First-principles data

With HISS, we obtain for the molybdenum tungsten oxide MoWO6 in Pma2 (remark: doubtful: the cell and its end members may not have kept one structure) an alloy formation enthalpy from the Pbcm parent compounds WO3 and MoO3 of 4.697 meV/atom.